In$_3$VO$_6$ (space group R3); r2SCAN+U; ρ: 6.76 g cm⁻³; decomposition energy (negative if stable): 44 meV/atom
Fe2Ni2Ir (space group P42/mnm); r2SCAN; ρ: 11.62 g cm⁻³; decomposition energy (negative if stable): 49 meV/atom; crystal binding energy relative to isolated atoms: 5.26 eV per atom; N(E$_F$): 0.37 per eV per atom
CrCo$_6$Ga$_5$ (space group Cmmm); r2SCAN; ρ: 8.96 g cm⁻³; decomposition energy (negative if stable): 20 meV/atom; crystal binding energy relative to isolated atoms: 3.97 eV per atom; N(E$_F$): 0.41 per eV per atom
LaFe$_4$Al (space group Cmmm); r2SCAN; ρ: 6.58 g cm⁻³
BiGaSe3 (space group Ama2); r2SCAN+rVV10; ρ: 5.90 g cm⁻³; decomposition energy (negative if stable): 35 meV/atom; crystal binding energy relative to isolated atoms: 3.25 eV per atom
Na3UN3 (space group I4/mcm); r2SCAN; ρ: 5.64 g cm⁻³; decomposition energy (negative if stable): 16 meV/atom; crystal binding energy relative to isolated atoms: 4.04 eV per atom
Mg3ZnTe4 (space group P-43m); r2SCAN; ρ: 4.16 g cm⁻³; decomposition energy (negative if stable): 14 meV/atom; crystal binding energy relative to isolated atoms: 2.88 eV per atom
hollandite-type KRu$_4$O$_8$; r2SCAN; ρ: 6.17 g cm⁻³
amorphous Hf53Zr34Ti13 oxide; r2SCAN+rVV10 (remark: a learned potential made the glass); mass density: 7.39 g cm⁻³
GeNbTe6 (space group Pm); r2SCAN+rVV10; ρ: 6.77 g cm⁻³; decomposition energy (negative if stable): 119 meV/atom; crystal binding energy relative to isolated atoms: 3.37 eV per atom; N(E$_F$): 0.33 per eV per atom
Ca$_2$PdV$_2$O$_8$ (space group P$\bar{1}$); r2SCAN; ρ: 3.95 g cm⁻³; decomposition energy (negative if stable): 18 meV/atom; crystal binding energy relative to isolated atoms: 5.71 eV per atom
Co$_3$Ir (space group Amm2); r2SCAN; ρ: 13.00 g cm⁻³; crystal binding energy relative to isolated atoms: 5.30 eV per atom; N(E$_F$): 0.83 per eV per atom
amorphous Si60La26Al14 oxide; r2SCAN+rVV10 (remark: a learned potential made the glass); mass density: 3.619 g cm⁻³; Young modulus: 74.733 GPa; avg. CN of cations: 4.824; bond length (mean): 1.983 Å; ΔE$_f$: -3.222 eV per atom
Ac$_2$Ti$_2$O$_7$ (space group Imma); r2SCAN; ρ: 7.39 g cm⁻³; decomposition energy (negative if stable): 146 meV/atom; crystal binding energy relative to isolated atoms: 6.79 eV per atom
RbTaN$_2$ (space group Fd$\bar{3}$m); r2SCAN; ρ: 5.64 g cm⁻³; crystal binding energy relative to isolated atoms: 5.63 eV per atom
CuCNSe (space group P63mc); PBEsol; ρ: 3.663 g cm⁻³; mean nearest-neighbour distance: 1.508 Å; lattice constant a: 3.979 Å; lattice parameter c: 11.14 Å; Se-site bond distance averaged over the first neighbor shell: 1.824 Å